Computed values

With PET-OMat-S (machine-learned potential), we obtain for Ga₂Ag₅ (P1̄, No. 2) a unit cell volume of 123.3 Å³ and a number of formula units Z of 1.
Calculations on InZn₃CuS₅ (Cm, No. 8) with r²SCAN yield a unit cell volume of 405.0 Å³ and a number of atoms in the cell of 20.
Calculations on Zr₃HfO₈ (I4̄2m, No. 121) with LAK yield a volume of the unit cell of 277.6 Å³ and a number of formula units Z of 2.
With r²SCAN, we obtain for YRu4As12 (Im-3) a cell volume V of 618.5 Å³ and a number of formula units Z of 2.
Calculations on AlW (P4/mmm, No. 123) with r²SCAN yield a cell volume V (Z = 1) of 30.65 Å³.
With OFR2, we obtain for TiZr₂Mg (P4/mmm, No. 123) a cell volume V of 84.49 Å³ and a number of atoms in the cell of 4.
With r2SCAN+U, we obtain for Al₂GaCoO₆ (R3, No. 146) a unit cell volume (hexagonal axes, 30 atoms) of 263.7 Å³.
Calculations on Ta2V3Ru (R-3m) with r²SCAN yield a conventional cell volume (hexagonal axes, Z = 3) of 269.8 Å³ and a volume per atom of 14.99 Å³.
Calculations on Ir₂Se₃ (R3̄m, No. 166) with r2SCAN+rVV10 yield a volume of the unit cell (hexagonal axes, Z = 6) of 599.8 Å³.
With MACE-MPA-0 (machine-learned potential), we obtain for FeScLa₂O₆ (P4/mmm, No. 123) a cell volume (Z = 1) of 128.4 Å³ and a volume per atom of 12.84 Å³.
Calculations on Ca₂BaO₃ (P3̄m1, No. 164) with r²SCAN yield a volume of the conventional unit cell (6 atoms) of 96.24 Å³.
Calculations on V6Cr5In (Immm) with PBEsol yield a unit-cell volume of 304.6 Å³, a number of formula units Z of 2 and a volume per atom of 12.69 Å³.
Calculations on NbScLu₂O₇ (Cm, No. 8) with PBEsol yield a cell volume V of 332.2 Å³ and a number of formula units Z of 2.
With r2SCAN+U, we obtain for Fe₂YNaO₆ (Pmn2₁, No. 31) a unit-cell volume (20 atoms) of 210.2 Å³ and a volume per atom of 10.51 Å³.
Calculations on Mg3HfTi5O3N6 (C2/m) with r²SCAN yield a cell volume (72 atoms) of 702.7 Å³.
With PET-OMat-S (machine-learned potential), we obtain for Nb₂TaP₃ (Cm, No. 8) a conventional cell volume of 385.8 Å³ and a number of atoms in the cell of 24.
Calculations on cubic BAs (F4̄3m, No. 216) with HSE06 yield a cell volume (8 atoms) of 108.6 Å³.
With r2SCAN+rVV10, we obtain for InSrCsBr₆ (P312, No. 149) a unit cell volume of 371.4 Å³, a number of atoms in the cell of 9 and a volume per atom of 41.27 Å³.
With r²SCAN, we obtain for Al₁₀Ru₂Sc (Cmcm, No. 63) a conventional cell volume of 819.0 Å³ and a number of formula units Z of 4.
With PET-MAD-S 1.6 (machine-learned potential), we obtain for Ga₂Cu₂ScY (P3̄m1, No. 164) a cell volume V of 106.5 Å³ and a number of atoms in the cell of 6.
Calculations on PdPt₄ (C2/m, No. 12) with EAM (force field) yield a cell volume of 149.3 Å³ and a number of atoms in the cell of 10.
Calculations on BiInAg₂I₆ (R3, No. 146) with PBEsol yield a conventional cell volume (hexagonal axes) of 1172 Å³ and a number of formula units Z of 3.
Calculations on CsZnTlCl4 (I4mm) with WC yield a unit-cell volume (Z = 2) of 401.7 Å³.
With r2SCAN+rVV10, we obtain for MnBa₂Te₆ (Amm2, No. 38) a unit cell volume of 619.6 Å³, a number of formula units Z of 2 and a volume per atom of 34.42 Å³.